crystal  symmetry  system  theory  result
orthorhombic Mg8Cu2AgIn3  Cmmm  -  r2SCAN meta-GGA  ρ 4.45 g/cc; energy above the convex hull of competing phases 125 meV atom⁻¹; cohesive energy of the solid 2.27 eV/atom; total DOS at the Fermi energy 0.32 per eV per atom
orthorhombic TiCrB4  Immm  -  r2SCAN meta-GGA  perceptual lightness L* 78; a* 1; CIELAB yellow-blue coordinate b* 5; C* value in CIELAB color space 5
tetragonal ScIrAu2  P4/mmm  neutral interstitial H atom (H_i), 32-atom host supercell, chemical potentials taken from the elemental phases  PET-MAD-S 1.6 (machine-learned potential)  E_form 0.67 eV
monoclinic Zr2VS4  C2/m  -  r2SCAN meta-GGA  elastic tensor component C11 172 GPa; elastic tensor component C12 56.7 GPa; elastic tensor component C13 31.4 GPa; elastic tensor component C22 159 GPa; elastic tensor component C23 39.2 GPa; elastic tensor component C33 170 GPa
příbramite (CuSbSe2)  Pnma  Te on Sb's site  r²SCAN+rVV10 with HSE06 band edges  E(0/+1) - E_VBM 0.65 eV; E_CBM - E(0/+1) 0.55 eV; E(-1/0) - E_VBM 0.66 eV; E_CBM - E(-1/0) 0.55 eV
trigonal SrCa2As2  P-3m1  +1.2% isotropic strain within the (0001) plane  PBEsol+D3(BJ)  mean high-frequency relative permittivity 7.513; n_∞ (orientational average) 2.741; birefringence n_∥ − n_⊥ relative to the optic axis 0.115
rhombohedral Pu2Zn17  R-3m  -  r2SCAN meta-GGA  formation energy per atom -0.22 eV/atom
Sr4P2O  Cmce  -  r²SCAN+rVV10  G-modulus 32.3 GPa; Young's modulus E 80.9 GPa; Poisson coefficient 0.25; ρ 3.89 g/cc; hydrostatic bulk modulus 53.7 GPa; universal elastic anisotropy (A_U) 0.74
monoclinic MnCr2Se3S  Cm  T = 600 K  r2SCAN meta-GGA  median velocity of phonons carrying heat along the worst-conducting direction 1.6 km s⁻¹; κ-weighted median phonon lifetime for transport along the least conductive direction 5.2 ps
cubic Ba3WO6  Fm-3m  -  r2SCAN meta-GGA  ρ 6.62 g/cc; energy above the convex hull of competing phases 106 meV atom⁻¹; cohesive energy of the solid 5.93 eV/atom
monoclinic Se3Te2  Cc  -  r²SCAN+D3(BJ)  electron effective mass m* 0.39 mₑ
AlMoSbO6  P-31c  -  r2SCAN meta-GGA  ΔE to next VB (same spin) 0.00 eV